Computed values

Compound  Symmetry  Case  experiment  Functional  Remark  Result
CuNbN2  R-3m, No. 166  p-type carriers  -  r2SCAN with spin–orbit coupling  The undoped crystal's own electrons and holes change the coefficient by 10 μV/K or more up to 10¹⁸ per cm³ at 600 K and up to 10¹⁹ at 900 K, and the second set's often at heavier doping and lower temperature too. Those values hang on the gap, and on giving electrons and holes the same relaxation time. r2SCAN usually makes a gap too narrow. HSE06 gives these bands a gap of 1.12 eV  Seebeck coefficient at 300 K (doping 1e+18 per cm³) 358 μV/K; Seebeck coefficient at 300 K (doping 1e+19 per cm³) 183 μV/K; Seebeck coefficient at 300 K (doping 1e+20 per cm³) 73 μV/K; Seebeck coefficient at 300 K (doping 1e+21 per cm³) 78 μV/K
ErAl3(BO3)4  R32, No. 155  T = 300 K  -  r²SCAN  -  frequency below which heat is carried (50%) 113 cm-1; frequency below which heat is carried (90%) 305 cm-1
Ca2N2Br  C2/c, No. 15  -  -  r²SCAN  -  width of hyperbolic range 1.67 eV; mean interband ε2 from 800 to 2500 nm 1.4
MgAgZnAl  F-43m, No. 216  -  -  r²SCAN  -  states at the Fermi level per eV per atom of its element (Ag 4d) 0.046; states at the Fermi level per eV per atom of its element (Zn 3d) 0.009; states at the Fermi level per eV per atom of its element (Al 3p) 0.34
Li2Ba2SbP  P-6m2, No. 187  -  -  r2SCAN+rVV10  -  electrons per atom (filled shells, P 3p) 4.9; band centre from the valence band top (filled shells, P 3p) -1.36 eV
MnAu2  I4/mmm  -  -  PET-OMat-S (machine-learned potential)  -  elastic constant C44 58.39 GPa; Poisson's ratio (Hill average) 0.400
Sn2Ge5Pb  R3m, No. 160  -  -  MS-B86bl  -  density of states within about 0.2 eV of the Fermi level 0.133 states/eV per atom
MgIr2Zn6  R-3m  (11-20) surface, 14.6 Å film  -  HSE12s  doubtful: it includes the strain energy of another functional's geometry  surface energy 1.02 J/m²
Rb4Mn3F10  I4/mmm, No. 139  -  -  HSE06  -  sizes of the largest moments within atomic spheres (Mn) 4.27 μB
Ca4LuO(BO3)3  Cm, No. 8  -  -  r²SCAN  -  hole mass (along b) 4.2 m_e; hole mass (at 14° from [101]) 4.4 m_e; hole mass (at 28° from c) 34 m_e
AcTiAsO2  Cmcm, No. 63  -  -  r²SCAN  -  colour CIELAB (L*) 64; colour CIELAB (a*) 2; colour CIELAB (b*) -7; colour CIELAB (C*) 7
Co2Ag2Ir3  Cm  +1.6% biaxial strain in the (001) plane  -  PBEsol+DMFT  -  largest lasting moment of a d shell in the paramagnet 1.043 μB; largest instantaneous moment of a d shell 1.697 μB; mass enhancement of the quasiparticles 1.913
Ba6IrIn2  P21/c  -  -  r²SCAN  -  site moments (Ir) 0.08 μB; site moments (In) 0.42 μB
V2OF5  P1, No. 1  -  -  r2SCAN+U shifted to the HSE06 gap  -  onset of direct absorption at 1 per μm 2.95 eV; calculated onset above band gap 0.20 eV; onset of direct absorption at 10 per μm 3.05 eV; direct absorption at 589 nm 0.00 per μm; efficiency of an ideal solar cell 0.5 μm thick by direct absorption 4.8 %
LuTe  P-6m2, No. 187  -  -  r2SCAN+rVV10  -  density 9.23 g/cm³; energy above competing phases 6 meV/atom; cohesive energy 4.87 eV/atom; states at Fermi level 0.38 per eV per atom
Na3RhO4  P2/c, No. 13  -  -  r²SCAN  -  states at the Fermi level per eV per atom of its element (Rh 4d) 0.77; states at the Fermi level per eV per atom of its element (O 2p) 0.21
cubic perovskite LaGaO3  -  -  -  r²SCAN  without LO-TO splitting  top optical phonon 656 cm⁻¹
AgMgVO4  Pnma, No. 62  -  -  r²SCAN  -  electron Frohlich coupling 4.02; electron polaron binding 181 meV; electron polaron mass 4.5 m_e; hole Frohlich coupling 6.28; mean longitudinal polar phonon 42 meV
RbKS  Pnma, No. 62  H interstitial (H_i)  -  r2SCAN+rVV10 with HSE06 band edges  -  zero phonon line (hole capture at charge 0) 1.99 eV; relaxation energy (hole capture at charge 0) 1.60 eV; mean phonon energy (hole capture at charge 0) 136 meV; classical barrier to nonradiative capture (hole capture at charge 0) 0.02 eV
Cu0.5Ag0.5CrSe2  R3m  random alloy  -  HSE06  -  calculated band gap 1.08 eV
Rb2HoPuTe4  P2/m, No. 10  -  -  r2SCAN+rVV10 shifted to the HSE06 gap  4f levels left out  calculated onset above band gap 0.22 eV; onset of direct absorption at 10 per μm 3.12 eV; direct absorption at 589 nm 0.42 per μm; efficiency of an ideal solar cell 0.5 μm thick by direct absorption 15.0 %
Cu5Au5Al2  C2/m  -  -  r²SCAN  -  interband ε2 (3 eV) 9.3; interband ε2 (5 eV) 5.1
gamma-GaSe  R3m  +1.6% uniaxial strain along [11-20]  unstrained GaSe (γ, R3m): highest zone-centre phonon 307.4 cm⁻¹ (single crystal, 298 K, A1 mode, Raman scattering)  PET-MAD-S 1.6+D3(BJ) (machine-learned potential)  without LO-TO splitting  top optical phonon 302 cm⁻¹
Sc2Se3(010) surface  P21/m, No. 11  9.5 Å thick film  -  r²SCAN  -  surface ionization energy 5.88 eV